Computed values

- Ge3N2 (R-3m): OFR2 cell volume (hexagonal axes, 15 atoms) 191.8 Å³
- hcp Ni (P63/mmc): HSE06 (remark: doubtful: the run may have ended in a false, metastable or unconverged electronic or spin state) unit-cell volume 23.54 Å³, number of atoms in the cell 2